First-principles data

1. NbIrZn (P-62m): r2SCAN meta-GGA volume of the unit cell (9 atoms) 137.1 Å³
2. tetragonal Rb3AuI2 (I4/mmm, #139): PET-MAD-S 1.6+D3(BJ) (machine-learned potential) cell volume 554.0 Å³, number of atoms in the cell 12, volume per atom 46.17 Å³
3. wurtzite indium antimonide: DFT (PBEsol) unit cell volume 138.5 Å³, number of formula units Z 2, volume per atom 34.62 Å³
4. NaCl-type zinc selenide: r2SCAN meta-GGA cell volume V (Z = 4) 150.4 Å³
5. Sc4PBi3 (Cmmm): DFT (PBEsol) unit cell volume 384.8 Å³, number of atoms in the cell 16
6. UAu2B2C (I4/mmm): MACE-MPA-0 (machine-learned potential) volume of the conventional unit cell 161.9 Å³, number of formula units Z 2
7. trigonal AlGaAs2 (P3m1, #156): GFN1-xTB (tight binding) unit cell volume 91.19 Å³, number of atoms in the cell 4
8. cubic boron arsenide: r²SCAN0 conventional cell volume 107.8 Å³, number of formula units Z 4
9. triclinic AgCuCdGeSeS3 (P1, #1): PET-OMAD-S+D3(BJ) (machine-learned potential) unit cell volume (8 atoms) 166.3 Å³
10. tetragonal BaSrHf2O6 (P4/mmm, #123): SevenNet-l3i5 (machine-learned potential) unit cell volume 145.2 Å³, number of atoms in the cell 10, volume per atom 14.52 Å³
11. orthorhombic Y4Sb3Bi (Pmmm, #47): DFT (PBEsol) unit cell volume (8 atoms) 232.6 Å³
12. monoclinic MgCd2ZnSe4 (Pm, #6): PET-OMat-S (machine-learned potential) conventional cell volume 220.2 Å³, number of formula units Z 1, volume per atom 27.53 Å³